Calculated properties

[r2SCAN] orthorhombic ordered Cd0.2Hg0.8Se0.2S0.6Te0.2 (C222): mean separation ⟨d⟩ between sulfur and its 4 closest neighbors = 2.583 Å